DFT results

MnIr5 in P2/m was studied in r²SCAN, where its volume of the conventional unit cell (6 atoms) equals 84.15 Å³.
Ca3Ta2O8 in I41/a was studied in HSE06, where its volume of the conventional unit cell equals 1371 Å³ and its number of formula units Z equals 8.